Computed values

## Ca2Ir2ZnSn3 (#8)
r2SCAN meta-GGA results
unscreened plasma energy of free electrons: 4.11 eV
least unscreened plasma energy over polarisations: 3.15 eV
lowest plasmon: 13.87 eV
plasmonic quality −ε1/ε2 at 633 nm: 0.02
sunlight absorbed by an opaque piece: 45 %
daylight through a 10 nm film: 34 %

## Ti4TaRh5 (#123)
r2SCAN meta-GGA results
unscreened plasma energy of free electrons: 4.14 eV
least unscreened plasma energy over polarisations: 3.21 eV
lowest plasmon: 10.10 eV
sunlight absorbed by an opaque piece: 40 %
daylight through a 10 nm film: 21 %
width of hyperbolic range: 0.00 eV

## La2Pt3Si (#25)
r2SCAN meta-GGA results
unscreened plasma energy of free electrons: 3.56 eV
least unscreened plasma energy over polarisations: 3.20 eV
lowest plasmon: 11.56 eV
plasmonic quality −ε1/ε2 at 633 nm: 0.19
sunlight absorbed by an opaque piece: 44 %
daylight through a 10 nm film: 34 %

## Ca2PdPtSn4 (#38)
r2SCAN meta-GGA results
unscreened plasma energy of free electrons: 4.74 eV
least unscreened plasma energy over polarisations: 4.50 eV
lowest plasmon: 13.30 eV
sunlight absorbed by an opaque piece: 44 %
daylight through a 10 nm film: 25 %
width of hyperbolic range: 0.00 eV

## ZrTi2V (P4/mmm)
r2SCAN meta-GGA results
unscreened plasma energy of free electrons: 3.80 eV
least unscreened plasma energy over polarisations: 3.38 eV
lowest plasmon: 9.15 eV
sunlight absorbed by an opaque piece: 42 %
daylight through a 10 nm film: 24 %
width of hyperbolic range: 0.00 eV

## Rh6ZnP4 (#187)
r2SCAN meta-GGA results
unscreened plasma energy of free electrons: 2.97 eV
least unscreened plasma energy over polarisations: 2.63 eV
lowest plasmon: 21.09 eV
sunlight absorbed by an opaque piece: 49 %
daylight through a 10 nm film: 25 %
width of hyperbolic range: 0.00 eV

## Y4RhSe3 (#65)
r2SCAN meta-GGA results
unscreened plasma energy of free electrons: 2.93 eV
least unscreened plasma energy over polarisations: 2.62 eV
lowest plasmon: 1.72 eV
width of clear window above plasmon: 0.00 eV
sunlight absorbed by an opaque piece: 59 %
daylight through a 10 nm film: 48 %

## CaLa2Y2 (#166)
r2SCAN meta-GGA results
unscreened plasma energy of free electrons: 2.37 eV
least unscreened plasma energy over polarisations: 2.10 eV
lowest plasmon: 10.51 eV
plasmonic quality −ε1/ε2 at 633 nm: 0.24
sunlight absorbed by an opaque piece: 41 %
daylight through a 10 nm film: 25 %

## MgPt2Zn6 (C2/m)
r2SCAN meta-GGA results
unscreened plasma energy of free electrons: 6.48 eV
least unscreened plasma energy over polarisations: 5.70 eV
lowest plasmon: 14.86 eV
plasmonic quality −ε1/ε2 at 633 nm: 0.41
sunlight absorbed by an opaque piece: 31 %
daylight through a 10 nm film: 23 %

## Hf3TaNi12 (P4/mmm)
r2SCAN meta-GGA results
unscreened plasma energy of free electrons: 2.11 eV
least unscreened plasma energy over polarisations: 1.60 eV
lowest plasmon: 16.02 eV
sunlight absorbed by an opaque piece: 42 %
daylight through a 10 nm film: 10 %
width of hyperbolic range: 0.00 eV

## LaTiN2 (#59)
r2SCAN meta-GGA results
unscreened plasma energy of free electrons: 3.61 eV
least unscreened plasma energy over polarisations: 3.09 eV
lowest plasmon: 12.60 eV
plasmonic quality −ε1/ε2 at 633 nm: 0.03
sunlight absorbed by an opaque piece: 59 %
daylight through a 10 nm film: 67 %

## FeNiGe4 (#140)
r2SCAN meta-GGA results
unscreened plasma energy of free electrons: 2.92 eV
lowest plasmon: 18.55 eV
sunlight absorbed by an opaque piece: 40 %
daylight through a 10 nm film: 17 %
width of hyperbolic range: 0.00 eV
mean interband ε2 from 800 to 2500 nm: 49

## Cu3Ag3Zn2 (Amm2)
r2SCAN meta-GGA results
unscreened plasma energy of free electrons: 7.94 eV
least unscreened plasma energy over polarisations: 7.31 eV
plasmonic quality −ε1/ε2 at 633 nm: 3.4
sunlight absorbed by an opaque piece: 16 %
daylight through a 10 nm film: 43 %
width of hyperbolic range: 0.00 eV

## Ag4AuZn3 (#25)
r2SCAN meta-GGA results
unscreened plasma energy of free electrons: 7.73 eV
least unscreened plasma energy over polarisations: 7.20 eV
plasmonic quality −ε1/ε2 at 633 nm: 2.1
sunlight absorbed by an opaque piece: 19 %
daylight through a 10 nm film: 37 %
width of hyperbolic range: 0.00 eV

## La2Ni2Zn (#65)
r2SCAN meta-GGA results
unscreened plasma energy of free electrons: 3.87 eV
least unscreened plasma energy over polarisations: 2.94 eV
lowest plasmon: 12.34 eV
plasmonic quality −ε1/ε2 at 633 nm: 0.36
sunlight absorbed by an opaque piece: 37 %
daylight through a 10 nm film: 25 %

## YPt2Zn (Pnma)
r2SCAN meta-GGA results
unscreened plasma energy of free electrons: 3.92 eV
least unscreened plasma energy over polarisations: 3.21 eV
lowest plasmon: 12.72 eV
sunlight absorbed by an opaque piece: 43 %
daylight through a 10 nm film: 22 %
width of hyperbolic range: 0.00 eV

## Zr12AlSn3 (#123)
r2SCAN meta-GGA results
unscreened plasma energy of free electrons: 3.14 eV
least unscreened plasma energy over polarisations: 2.78 eV
lowest plasmon: 16.02 eV
plasmonic quality −ε1/ε2 at 633 nm: 0.12
sunlight absorbed by an opaque piece: 39 %
daylight through a 10 nm film: 24 %

## EuBe2P2 (P-3m1)
r2SCAN meta-GGA results
unscreened plasma energy of free electrons: 1.61 eV
least unscreened plasma energy over polarisations: 0.86 eV
lowest plasmon: 16.23 eV
sunlight absorbed by an opaque piece: 70 %
daylight through a 10 nm film: 47 %
width of hyperbolic range: 0.00 eV

## MnNi6Rh (#123)
r2SCAN meta-GGA results
unscreened plasma energy of free electrons: 5.83 eV
plasmonic quality −ε1/ε2 at 633 nm: 0.38
sunlight absorbed by an opaque piece: 31 %
daylight through a 10 nm film: 18 %
width of hyperbolic range: 0.00 eV
mean interband ε2 from 800 to 2500 nm: 43

## In2Sn (R-3m)
r2SCAN meta-GGA results
unscreened plasma energy of free electrons: 8.23 eV
least unscreened plasma energy over polarisations: 7.30 eV
lowest plasmon: 12.03 eV
plasmonic quality −ε1/ε2 at 633 nm: 1.4
sunlight absorbed by an opaque piece: 16 %
daylight through a 10 nm film: 11 %

## Sc6SiP2Se3 (C2/m)
r2SCAN meta-GGA results
unscreened plasma energy of free electrons: 3.98 eV
least unscreened plasma energy over polarisations: 3.44 eV
lowest plasmon: 17.84 eV
sunlight absorbed by an opaque piece: 60 %
daylight through a 10 nm film: 42 %
width of hyperbolic range: 0.07 eV

## ZrNiSiP (P4/nmm)
r2SCAN meta-GGA results
unscreened plasma energy of free electrons: 3.60 eV
least unscreened plasma energy over polarisations: 2.21 eV
lowest plasmon: 19.23 eV
plasmonic quality −ε1/ε2 at 633 nm: 0.01
sunlight absorbed by an opaque piece: 45 %
daylight through a 10 nm film: 28 %

## RhPd (R-3m)
r2SCAN meta-GGA results
unscreened plasma energy of free electrons: 6.80 eV
least unscreened plasma energy over polarisations: 6.16 eV
lowest plasmon: 8.37 eV
plasmonic quality −ε1/ε2 at 633 nm: 1.1
sunlight absorbed by an opaque piece: 18 %
daylight through a 10 nm film: 14 %

## LaMgCu4Al2 (#166)
r2SCAN meta-GGA results
unscreened plasma energy of free electrons: 5.27 eV
least unscreened plasma energy over polarisations: 3.58 eV
lowest plasmon: 12.74 eV
plasmonic quality −ε1/ε2 at 633 nm: 0.25
sunlight absorbed by an opaque piece: 34 %
daylight through a 10 nm film: 32 %

## MgMoRh2 (P4/mmm)
r2SCAN meta-GGA results
unscreened plasma energy of free electrons: 6.37 eV
least unscreened plasma energy over polarisations: 6.24 eV
lowest plasmon: 10.91 eV
plasmonic quality −ε1/ε2 at 633 nm: 0.07
sunlight absorbed by an opaque piece: 34 %
daylight through a 10 nm film: 14 %

## Mg5AgIn2 (#44)
r2SCAN meta-GGA results
unscreened plasma energy of free electrons: 6.48 eV
least unscreened plasma energy over polarisations: 5.49 eV
lowest plasmon: 11.08 eV
plasmonic quality −ε1/ε2 at 633 nm: 1.6
sunlight absorbed by an opaque piece: 17 %
daylight through a 10 nm film: 18 %

## Mg6Pd (#63)
r2SCAN meta-GGA results
unscreened plasma energy of free electrons: 5.74 eV
least unscreened plasma energy over polarisations: 4.89 eV
lowest plasmon: 10.98 eV
plasmonic quality −ε1/ε2 at 633 nm: 1.6
sunlight absorbed by an opaque piece: 18 %
daylight through a 10 nm film: 25 %

## Ti2AuAl2 (#127)
r2SCAN meta-GGA results
unscreened plasma energy of free electrons: 2.37 eV
least unscreened plasma energy over polarisations: 1.83 eV
lowest plasmon: 14.48 eV
sunlight absorbed by an opaque piece: 47 %
daylight through a 10 nm film: 23 %
width of hyperbolic range: 0.05 eV

## Rh2GeSi (#31)
r2SCAN meta-GGA results
unscreened plasma energy of free electrons: 2.95 eV
least unscreened plasma energy over polarisations: 1.51 eV
lowest plasmon: 20.75 eV
sunlight absorbed by an opaque piece: 54 %
daylight through a 10 nm film: 20 %
width of hyperbolic range: 0.38 eV

## MgAu2Zn4 (#136)
r2SCAN meta-GGA results
unscreened plasma energy of free electrons: 6.82 eV
least unscreened plasma energy over polarisations: 6.43 eV
lowest plasmon: 11.12 eV
plasmonic quality −ε1/ε2 at 633 nm: 0.50
sunlight absorbed by an opaque piece: 24 %
daylight through a 10 nm film: 20 %

## La2V2N5 (#12)
r2SCAN meta-GGA results
unscreened plasma energy of free electrons: 2.24 eV
least unscreened plasma energy over polarisations: 1.26 eV
lowest plasmon: 12.66 eV
interband onset: 0.50 eV
sunlight absorbed by an opaque piece: 69 %
daylight through a 10 nm film: 55 %

## Zr4CuGa3 (#25)
r2SCAN meta-GGA results
unscreened plasma energy of free electrons: 3.54 eV
least unscreened plasma energy over polarisations: 2.66 eV
lowest plasmon: 15.63 eV
plasmonic quality −ε1/ε2 at 633 nm: 0.04
sunlight absorbed by an opaque piece: 48 %
daylight through a 10 nm film: 40 %